{"formula": "fluorite-type YbH2", "xc": "r2SCAN", "total magnetic moment per atom [μB/atom]": 0.00}
{"formula": "rubidium neodymium tantalum oxide RbNdTa2O6", "sg": "Cm, monoclinic", "xc": "r2SCAN", "remark": "4f moments left out", "total magnetic moment per atom [μB/atom]": 0.01}
{"formula": "V5MnFe4", "sg": "P4/mmm", "case": "-1.5% biaxial strain in the (001) plane", "xc": "PBEsol", "total magnetic moment per atom [μB/atom]": 0.28}
{"formula": "Zr-Ti-Mo compound Zr2Ti2Mo", "sg": "R-3m, rhombohedral", "xc": "r2SCAN", "total magnetic moment per atom [μB/atom]": 0.00}
{"formula": "W12Te2Se11S11", "sg": "P31m", "xc": "r2SCAN+D4", "total magnetic moment per atom [μB/atom]": 0.00}
{"formula": "Cu2IBr3", "sg": "Pm", "xc": "r2SCAN+rVV10", "total magnetic moment per atom [μB/atom]": 0.00}
{"formula": "potassium lead palladium fluoride KPbPdF6", "sg": "Imma, orthorhombic", "xc": "r2SCAN", "total magnetic moment per atom [μB/atom]": 0.00}
{"formula": "Sr-Al compound SrAl6", "sg": "P4/mmm, tetragonal", "xc": "r2SCAN", "total magnetic moment per atom [μB/atom]": 0.00}
{"formula": "Cu2Br3Cl", "sg": "Pm, monoclinic", "xc": "r2SCAN+D3(BJ)", "total magnetic moment per atom [μB/atom]": 0.33}
{"formula": "Nd3NS3", "sg": "Pnma, orthorhombic", "xc": "r2SCAN", "remark": "4f moments left out", "total magnetic moment per atom [μB/atom]": 0.00}
{"formula": "C10H22Cl2CuN2O8S2", "sg": "P-1, triclinic", "xc": "r2SCAN+rVV10", "total magnetic moment per atom [μB/atom]": 0.02}
{"formula": "rubidium plutonium tin bromide RbPuSn2Br8", "sg": "P-1, triclinic", "xc": "r2SCAN+U", "total magnetic moment per atom [μB/atom]": 0.42}
{"formula": "ullmannite-type IrSbSe", "xc": "r2SCAN", "total magnetic moment per atom [μB/atom]": 0.00}
{"formula": "TlMoOCl4", "sg": "C2, monoclinic", "case": "-1.5% biaxial strain in the (100) plane", "xc": "r2SCAN+rVV10", "total magnetic moment per atom [μB/atom]": 0.14}
{"formula": "Zr-Fe-Ru compound Zr2FeRu", "sg": "Fm-3m, cubic", "xc": "r2SCAN", "total magnetic moment per atom [μB/atom]": 0.00}
{"formula": "Ho-Fe-Cu compound HoFe3Cu2", "sg": "P6/mmm, hexagonal", "xc": "PBEsol", "total magnetic moment per atom [μB/atom]": 1.59}
{"formula": "perovskite NiTlO3", "xc": "r2SCAN+U", "total magnetic moment per atom [μB/atom]": 0.20}
{"formula": "zinc scandium chromium oxide ZnSc2CrO6", "sg": "P-1, triclinic", "xc": "r2SCAN+U", "total magnetic moment per atom [μB/atom]": 0.20}
{"formula": "Rb2NaSmCl6", "sg": "Fm-3m", "case": "on the lattice of Cs2NaSmCl6", "xc": "PBEsol", "total magnetic moment per atom [μB/atom]": 0.50}
{"formula": "MnZr3Se6", "sg": "R-3", "xc": "r2SCAN", "total magnetic moment per atom [μB/atom]": 0.00}
{"formula": "calcium aluminum silicide CaAlSi2", "sg": "P-3m1, trigonal", "xc": "r2SCAN", "total magnetic moment per atom [μB/atom]": 0.00}
{"formula": "Sr4CoFeN4", "sg": "P21/m", "xc": "r2SCAN", "remark": "the magnetic order is undecided", "total magnetic moment per atom [μB/atom]": 0.07}
{"formula": "Sr-Tl compound Sr5Tl3", "sg": "I4/mcm, tetragonal", "xc": "r2SCAN", "total magnetic moment per atom [μB/atom]": 0.00}
{"formula": "Fe-Co-Al compound FeCo5Al4", "sg": "P4/mmm, tetragonal", "case": "at 10 GPa", "xc": "r2SCAN", "total magnetic moment per atom [μB/atom]": 0.55}